Task: estimate the r²SCAN+rVV10 result for triclinic C21H44LiN3Si2 (space group P1).
Answer: elastic stiffness constant C44 3.9 GPa, elastic stiffness constant C55 5.7 GPa, elastic stiffness constant C66 5.6 GPa, elastic stiffness constant C14 -0.5 GPa, elastic stiffness constant C15 0.2 GPa and elastic stiffness constant C16 0.4 GPa

Q: What does r²SCAN give for the (1 0 2) surface of monoclinic Ce2MnSe4 (space group P2_1)?
A: The surface energy is 0.45 J/m².

Q: What does r²SCAN+rVV10 give for tetragonal KNaMgTe2 (space group I-4m2)?
A: The hull distance is 65 meV/atom, the cohesion energy is 2.87 eV/atom, the D_calc is 3.42 g/cm3 and the SOC-corrected formation energy is -1.087 eV/atom.

Q: What does TPSS give for tetragonal Hf3VO8 (space group P-4m2)?
A: The largest atomic spin magnetic moment is 1.040 μB.

Q: What does HSE give for C18H24N10O12Zn (space group P-1)?
A: The calculated bandgap is 3.91 eV.

Q: What does r²SCAN+rVV10 give for triclinic C12H13NO3RuSi (space group P-1)?
A: The nearest-neighbour H–C distance is 1.08 Å, the nearest-neighbour C–O distance is 1.15 Å, the nearest-neighbour N–C distance is 1.34 Å, the nearest-neighbour Si–C distance is 1.84 Å and the nearest-neighbour Ru–C distance is 1.86 Å.

Q: What does r²SCAN shifted to the HSE06 gap give for orthorhombic ZnGeO3 (space group Amm2)?
A: The long-wavelength index of refraction is 1.71, the ε_inf is 2.91, the optical constant n at 589 nm is 1.73, the double refraction at long wavelengths is 0.074, the Δn at 589 nm is 0.079 and the Abbe number (νd) is 38.

Task: estimate the r²SCAN result for cubic Ge64O (space group P-43m).
Answer: average atomic basin volume of germanium from Bader analysis 22.8 Å³ and average atomic basin volume of oxygen from Bader analysis 11.6 Å³